We ran r2SCAN on Ti$_2$Ta$_2$VB$_6$ (space group Cmmm, no. 65) and found that its main component V$_{zz}$ of the EFG tensor at Ti is -1.35 ×10²¹ V/m², its η of the EFG at Ti is 0.38, its magnitude of e²qQ/h at the Ti site is 8.06 MHz, its frequency of the uppermost Ti NQR line is 1.70 MHz, its main component V$_{zz}$ of the EFG tensor at Ta is -7.92 ×10²¹ V/m² and its η of the EFG at Ta is 0.50.
We ran r2SCAN on Na2Pd3O4 (space group Immm) (+1% uniaxial strain along [001]) and found that its total energy per atom referenced to zero strain is 0.402 meV/atom and its uniaxial normal stress (compression negative) is 1.061 GPa.